First-principles data

r2SCAN with HSE06 band edges gives a tin-on-beryllium antisite defect in tetragonal Ag₂BeSnS₄ (I-4, No. 82) (in the growth that favours it most) (remark: further charges may be stable) a charge-state +2 formation energy (EF at the VB maximum) of -0.93 eV, a charge-state +1 formation energy (EF at the VB maximum) of 0.28 eV and a charge-state 0 formation energy (EF at the VB maximum) of 1.44 eV.

HSE06+BSE predicts that monoclinic C₁₄H₂₄Ge₂ (C2/m, No. 12) has an EB of the lowest-lying direct exciton of 2.415 eV and a BSE refractive index at 589 nm of 1.748.

rev-vdW-DF2 predicts that trigonal MoZrSnSe₆ (P312, No. 149) has a softest optical mode frequency at q = 0 (negative if unstable) of 26.28 cm⁻¹.

r²SCAN gives tetragonal Y₂Ni₃PdGe₄ (P-4m2, No. 115) (remark: metallic, and in good metals electrons carry most of the heat) a Wiedemann–Franz estimate of κe at room temperature of 32 W m⁻¹ K⁻¹, a B/G ratio of 2.47, a longitudinal acoustic velocity of 5.16 km s⁻¹, a shear wave velocity of 2.65 km s⁻¹, an average sound velocity of 2.97 km s⁻¹, a θ_Debye of 348 K and a minimum phonon thermal conductivity of 0.90 W m⁻¹ K⁻¹.

r2SCAN+U gives MnPd3O6 (Cmmm) a bulk modulus K of 198 GPa.

r²SCAN gives trigonal SrCa₃N₂I₂ (P3m1, No. 156) a DOS effective mass md* of the conduction band of 1.8 mₑ, a conduction-band effective DOS at room temperature of 6.1e+19 per cm³, an energy of the next conduction band above the lowest one of 0.15 eV, a hole mass of 12 mₑ, a density-of-states mass md* for holes of 12 mₑ and an effective density of states for holes at room temperature of 1e+21 per cm³.

MS0 predicts that orthorhombic Zn₃HgS₃Se (Amm2, No. 38) has a formation energy of -0.6 eV atom⁻¹.

r²SCAN predicts that trigonal RhIrAsO₆ (P-31c, No. 163) has an oxygen electric field gradient (Vzz) of -13.8 ×10²¹ V/m², a (Vxx − Vyy)/Vzz at the O site of 0.35, an abs(CQ) for O of 8.54 MHz and a highest nuclear quadrupole resonance frequency of oxygen of 2.50 MHz.

r2SCAN+rVV10 predicts that CaHPO4·2H2O (Cc) has an electron effective mass me* at 5° to [101] of 0.48 mₑ, an electron m* (∥ b) of 0.51 mₑ and a me* along [10−1] of 0.54 mₑ.

r2SCAN+rVV10 predicts that Cs4Ho3ErSe8 (R-3m) has a formation energy of -2.0 eV atom⁻¹.

r²SCAN predicts that benitoite-type BaSnSi₃O₉ (at 300 K) has a cubic force at classical thermal amplitudes (% of harmonic) of 13, a percent 4-phonon contribution to τ⁻¹ of heat-carrying phonons of 7 and a coherence contribution to lattice thermal conductivity in percent of 11.

r2SCAN+rVV10 predicts that a film of ThOSe(001) [P4/nmm] on BaMg₂Sb₂(0001) [P-3m1] has a work of separation of 0.57 J/m^2, a shortest film–substrate distance of 2.65 Å and an interfacial dipole of 0.60 eV.

r²SCAN predicts that tetragonal CaRuRhP₂ (I-4m2, No. 119) has an interband contribution to ε2 at 0.5 eV of 28, an interband contribution to ε2 at 0.75 eV of 29, an interband contribution to ε2 at 1 eV of 23, an interband contribution to ε2 at 1.25 eV of 17, an interband contribution to ε2 at 1.5 eV of 17 and an interband contribution to ε2 at 2 eV of 16.

r2SCAN+rVV10 predicts that monoclinic C₇H₇IO₂ (P2₁, No. 4) has an elastic tensor component C44 of 10.1 GPa, an elastic tensor component C55 of 6.9 GPa, an elastic tensor component C66 of 7.4 GPa, an elastic tensor component C15 of -0.6 GPa, an elastic tensor component C25 of 3.3 GPa and an elastic tensor component C35 of -3.1 GPa.

r2SCAN with HSE06 band edges predicts that an iron-on-gallium substitution in monoclinic AuGaS₂ (Cc, No. 9) (in the growth that favours it most) has a midgap formation energy of 0.11 eV.

r2SCAN+rVV10 predicts that a film of SrNbO₃(010) [Pnma] on Th(100) [Fm-3m] has a work of separation of 2.22 J/m^2, a shortest film–substrate distance of 2.45 Å and a contact potential difference of -1.59 eV.